First-principles data

With r2SCAN+rVV10, we obtain for Y8CuTe4Se3 (R-3m, no. 166) an average Y Bader charge of 1.66 e, an average Cu Bader charge of -2.44 e, an average Te Bader charge of -1.47 e and an average Se Bader charge of -1.66 e.